Computed values

At the DFT (r2SCAN) level, hafnium tantalum carbide (HfTaC) [P3m1, #156] shows a lowest optical phonon at the zone centre (negative if imaginary) of 107.9 cm⁻¹.
At the rev-vdW-DF2 level, SrSiH₆ [R3̄m, #166] shows a net moment of 0.00 μB/atom.
According to r2SCAN+rVV10, cesium thallium scandium chloride (CsTl₂ScCl₆) [F4̄3m, #216] has an energy of formation of -1.95 eV/atom.
At the TASK level, BaVO₂(PO₄) [C2, #5] shows a calculated excess of the least direct gap over the band gap in TASK of 0.08 eV.
According to DFT (r2SCAN), Ti₂AlC MAX phase has a phonon-limited resistivity at 300 K of 11.1 μΩ cm. In the lab, Ti2AlC (P63/mmc) shows a resistivity of 36 μΩ cm (211 MAX phase, 300 K).
According to r2SCAN+rVV10, rock-salt YBi [Fm-3m] has a density of 7.94 g/cm³, an energy above competing phases of -281 meV/atom, a cohesive energy of 4.59 eV/atom and a states at Fermi level of 0.11 per eV per atom.
At the r2SCAN+rVV10 level, Cs2GeSbAs [P-1] (temperature: 300) shows a share of the heat-carrying phonons' scattering that is by four-phonon collisions at 300 K by the Boltzmann equation in r2SCAN of 11 % and a free path beyond which half of the heat is carried at 300 K by the Boltzmann equation in r2SCAN of 11.9 nm.
According to a calculation of effective masses (r2SCAN on HSE06's structure, without spin-orbit coupling), Th₂N₂S [P3̄m1, #164] has a mean hole mass of 0.98 mₑ, a density-of-states mass of the electrons of 0.71 mₑ, an electron mass in the lightest direction of 0.65 mₑ, an electron mass in the heaviest direction of 0.98 mₑ, an electrons' distance to the next band at their edge of 1.67 eV and a density-of-states mass of the holes in r2SCAN of 2.68 mₑ.